DFT results

[DFT (r2SCAN)] TiMo8 (C2/m), (010) surface, 4.4 Å film: average nearest-neighbour interatomic distance = 2.542 Å, film thickness measured between the outermost atomic centers = 2.373 Å, min. internuclear distance = 2.510 Å
[DFT (r2SCAN)] InPt2SrTi (I-4m2, no. 119), constrained to the SrTiPt2Al lattice: average nearest-neighbour interatomic distance = 2.720 Å, ⟨d⟩ from the In site to its 4 NNs = 2.636 Å
[DFT (r2SCAN)] Cr8Ir (I4/mmm, no. 139), +3% [001] uniaxial strain, lateral dimensions fixed: average nearest-neighbour interatomic distance = 2.421 Å, shortest Ir–neighbor distance in the first coordination shell = 2.587 Å, longest Ir–neighbour distance in the first coordination sphere = 2.928 Å
[DFT (r2SCAN)] Ba3Mg2Sr3 (Immm, no. 71), (100) slab, film 8.9 angstroms in thickness: average nearest-neighbour interatomic distance = 3.797 Å, film thickness measured between the outermost atomic centers = 6.504 Å, min. internuclear distance = 3.559 Å
[DFT (PBEsol)] CuIn2Pd8, (100)-oriented film, film thickness ~13 Å, plane indexed on the ordered lattice, Ga replacing the outermost In atoms: average nearest-neighbour interatomic distance = 2.595 Å, thickness between the outermost atoms = 11.67 Å, nearest-neighbour distance from a substitution site to the rest of the slab = 2.440 Å
[hybrid DFT (HSE06)] AlInN4Sc2 (P4mm, no. 99), (110) slab, film 6.7 angstroms in thickness: average nearest-neighbour interatomic distance = 2.103 Å, film thickness measured between the outermost atomic centers = 4.664 Å, min. internuclear distance = 1.946 Å
[DFT (PBEsol)] Al3Pt (Pnma, no. 62), (100) slab, film 6.8 angstroms in thickness: average nearest-neighbour interatomic distance = 2.492 Å, film thickness measured between the outermost atomic centers = 5.869 Å, min. internuclear distance = 2.483 Å
[DFT (r2SCAN)] CaMgYZn (P4mm, no. 99), (110) slab, film 12.6 angstroms in thickness: average nearest-neighbour interatomic distance = 3.085 Å, film thickness measured between the outermost atomic centers = 10.61 Å, min. internuclear distance = 2.943 Å